formula  symmetry  system  theory  binding energy of one added B atom [eV]  volume that one added B atom takes up [Å³]  change of the cell's net moment with one B atom added [μB]
Fe-Ga compound Fe3Ga2  R-3m  B_i center  r2SCAN  -0.39  10.2  -0.98